Simulation summary

* TaO(PO4) (Pnma), point defect Va_Ta, under the most favorable growth conditions for the defect: r²SCAN with HSE06 band edges (remark: further charges may be stable; By its imaginary polar vibration the perfect crystal would distort at 0 K, and these numbers are for the undistorted form) ΔEf(q = +3) with the Fermi energy at the VBM 5.41 eV, ΔEf(q = +2) with the Fermi energy at the VBM 6.16 eV, ΔEf(q = +1) with the Fermi energy at the VBM 7.50 eV, ΔEf(q = 0) with the Fermi energy at the VBM 8.80 eV, ΔEf(q = -1) with the Fermi energy at the VBM 10.59 eV, ΔEf(q = -2) with the Fermi energy at the VBM 13.59 eV
* K2Zn(H2P2O7)2·2H2O (P-1), Mn on Zn's site, in the growth that favours it most: r²SCAN with HSE06 band edges ΔEf(q = +2) with the Fermi energy at the VBM -4.33 eV, ΔEf(q = +1) with the Fermi energy at the VBM -2.71 eV
* Lu5GaS9 (P-1), Er on Lu's site, site 2i at 0.25 0.49 0.01, in the growth that favours it most: r²SCAN with HSE06 band edges ΔEf(q = +1) with the Fermi energy at the VBM -0.08 eV, ΔEf(q = 0) with the Fermi energy at the VBM 0.03 eV, ΔEf(q = -1) with the Fermi energy at the VBM 3.15 eV, ΔEf(q = -2) with the Fermi energy at the VBM 6.50 eV
* In6MoO12 (R-3), point defect Cl_O, 18f (0.02, 0.18, 0.88), growth conditions giving the lowest defect formation energy: r²SCAN with HSE06 band edges (remark: further charges may be stable) ΔEf(q = +1) with the Fermi energy at the VBM -1.47 eV